{"formula": "K2TiAt6", "sg": "Fm-3m", "xc": "r2SCAN+rVV10 shifted to the HSE06 gap", "direct-transition absorption coefficient α(589 nm) [per μm]": 55, "ideal PCE at 0.5 μm absorber thickness (direct transitions only) [%]": 30.1}
{"formula": "Ba2NF", "sg": "Fd-3m", "xc": "r2SCAN shifted to the HSE06 gap", "direct-transition absorption coefficient α(589 nm) [per μm]": 0.053, "ideal PCE at 0.5 μm absorber thickness (direct transitions only) [%]": 14.9}
{"formula": "DyY3N4", "sg": "Pm-3m", "xc": "r2SCAN shifted to the HSE06 gap", "direct-transition absorption coefficient α(589 nm) [per μm]": 19, "ideal PCE at 0.5 μm absorber thickness (direct transitions only) [%]": 23.6}
{"formula": "BaBi(PO4)2", "sg": "P-3", "xc": "r2SCAN shifted to the HSE06 gap", "direct-transition absorption coefficient α(589 nm) [per μm]": 20}
{"formula": "HfOsBe4", "sg": "F-43m", "xc": "r2SCAN shifted to the HSE06 gap", "direct-transition absorption coefficient α(589 nm) [per μm]": 22, "ideal PCE at 0.5 μm absorber thickness (direct transitions only) [%]": 14.1}
{"formula": "BaSbTe2F", "sg": "P4/nmm", "xc": "r2SCAN+rVV10 shifted to the HSE06 gap", "direct-transition absorption coefficient α(589 nm) [per μm]": 45, "ideal PCE at 0.5 μm absorber thickness (direct transitions only) [%]": 4.0}
{"formula": "Ra2ScOsO6", "sg": "Fm-3m", "xc": "r2SCAN shifted to the HSE06 gap", "direct-transition absorption coefficient α(589 nm) [per μm]": 0.25, "ideal PCE at 0.5 μm absorber thickness (direct transitions only) [%]": 9.3}